First-principles data

Measurements on unstrained MgSe (zincblende, F-43m) find a band gap of 4.0 eV.
Q: What does DSH give for B3 magnesium selenide (-3% biaxial strain in the (001) plane)?
A: The theoretical min. direct gap is 4.509 eV and the optical transition energy (median) is 8.199 eV.

Q: What does r²SCAN give for Al₃MnHf₂ (P6₃/mmc)?
A: The maximum ρλ over the transport axes is 45.4 ×10⁻¹⁶ Ω m².

Q: What does r2SCAN+rVV10 give for Al₂AgTe₃I (Cm)?
A: The theoretical min. direct gap is 1.61 eV and the theoretical band gap including spin-orbit coupling is 1.58 eV.

Q: What does r²SCAN give for Ca3Pd2As4 (C2/m)?
A: The minimum palladium–arsenic bond distance d_min is 2.55 Å and the minimum calcium–arsenic bond distance d_min is 2.90 Å.